Task: estimate the r2SCAN+rVV10 result for CaCrSb (P4/nmm).
Answer: conventional cell volume (6 atoms) 146.8 Å³

Q: What does PBE+D3(BJ) give for HfTaSe4 (P2/m)?
A: The conventional cell volume is 134.2 Å³, the number of atoms in the cell is 6 and the volume per atom is 22.37 Å³.

Q: What does DFT (LDA) give for ScAl2Si2 (P-3m1)?
A: The cell volume (Z = 1) is 88.77 Å³ and the volume per atom is 17.75 Å³.

Task: estimate the DFT-PBEsol result for Zn4Sm3Li9 (P4/mmm).
Answer: volume of the unit cell 328.3 Å³, number of formula units Z 1 and volume per atom 20.52 Å³